As2Si2TaTi in P4mm
functional: r2SCAN+SOC
conventional cell volume: 95.13 Å³
number of formula units Z: 1
volume per atom: 15.85 Å³

MnFePdNi5 in P4/mmm
functional: MACE-MPA-0 (machine-learned potential)
conventional cell volume (8 atoms): 95.56 Å³

ZrSiO4 in I41/amd
functional: r2SCAN+D3
volume of the unit cell: 261.1 Å³
number of formula units Z: 4
volume per atom: 10.88 Å³

Cu4Ga3O8Sc in P-3m1
functional: GGA-PBEsol
cell volume (Z = 1): 181.8 Å³